DFT results

tetragonal Ni2B (I4/mcm, tetragonal) was studied in r2SCAN meta-GGA, where its unscreened plasma energy ħω_pl equals 5.1 eV, its Fermi velocity vF (rms) equals 0.38 ×10⁶ m/s, its density of states at the Fermi level for both spins equals 0.57 per eV per atom, its electron-phonon interaction constant λel-ph equals 0.21, its transport electron-phonon coupling constant equals 0.21 and its energy below which phonons contribute 50% of the transport coupling constant λtr equals 25 meV.
tetragonal ThFe4Al8 (I4/mmm, tetragonal) was studied in DFT (PBEsol), where its plasma frequency per spin channel equals 1.9 eV, its N(EF) per spin equals 0.26 per eV per atom, its spin-resolved e–ph coupling parameter, either spin equals 0.26 and its electron–phonon transport coupling constant λtr for carriers of either spin equals 0.25.
tetragonal LaOs2Si2 (I4/mmm, tetragonal) was studied in r2SCAN meta-GGA, where its unscreened plasma energy ħω_pl equals 4.2 eV, its Fermi velocity vF (rms) equals 0.55 ×10⁶ m/s, its logarithmic moment ωln of the Eliashberg function equals 17 meV, its α²F(ω)/ω-weighted RMS phonon energy equals 24 meV, its Eliashberg function moment 2∫ω α²F(ω) dω equals 160 meV² and its phonon energy at which the cumulative electron-phonon coupling λ(ω) reaches half its total equals 15 meV.
Within PBEsol + spin-orbit coupling, tetragonal WSi2 (I4/mmm, tetragonal) is found to have an unscreened plasma energy ħω_pl of 2.7 eV, a Fermi velocity vF (rms) of 0.71 ×10⁶ m/s, a density of states at the Fermi level for both spins of 0.07 per eV per atom, an electron-phonon interaction constant λel-ph of 0.08, a transport electron-phonon coupling constant of 0.08 and an energy below which phonons contribute 50% of the transport coupling constant λtr of 24 meV. When it is measured, the plasma energy is 1.8 eV (along c, optical).
Within r2SCAN meta-GGA, Nb4CoSi (P4/mcc) is found to have an unscreened plasma energy ħω_pl of 2.7 eV, a Fermi velocity vF (rms) of 0.22 ×10⁶ m/s, a density of states at the Fermi level for both spins of 0.94 per eV per atom, an electron-phonon interaction constant λel-ph of 0.73, a transport electron-phonon coupling constant of 0.74 and an energy below which phonons contribute 50% of the transport coupling constant λtr of 18 meV.
hexagonal Er5Si3 (P63/mcm, hexagonal) was studied in r2SCAN meta-GGA, where its unscreened plasma energy ħω_pl equals 1.9 eV, its Fermi velocity vF (rms) equals 0.27 ×10⁶ m/s, its logarithmic moment ωln of the Eliashberg function equals 11 meV, its α²F(ω)/ω-weighted RMS phonon energy equals 17 meV, its Eliashberg function moment 2∫ω α²F(ω) dω equals 90 meV² and its phonon energy at which the cumulative electron-phonon coupling λ(ω) reaches half its total equals 11 meV.
tetragonal SrPdGe3 (I4mm, tetragonal) was studied in r2SCAN meta-GGA, where its unscreened plasma energy ħω_pl equals 5.2 eV, its Fermi velocity vF (rms) equals 0.82 ×10⁶ m/s, its density of states at the Fermi level for both spins equals 0.32 per eV per atom, its electron-phonon interaction constant λel-ph equals 0.51, its transport electron-phonon coupling constant equals 0.50 and its energy below which phonons contribute 50% of the transport coupling constant λtr equals 13 meV.
hexagonal YZn5 (P6/mmm, hexagonal) was studied in r2SCAN meta-GGA, where its unscreened plasma energy ħω_pl equals 5.4 eV, its Fermi velocity vF (rms) equals 0.80 ×10⁶ m/s, its density of states at the Fermi level for both spins equals 0.29 per eV per atom, its electron-phonon interaction constant λel-ph equals 0.40, its transport electron-phonon coupling constant equals 0.40 and its energy below which phonons contribute 50% of the transport coupling constant λtr equals 12 meV.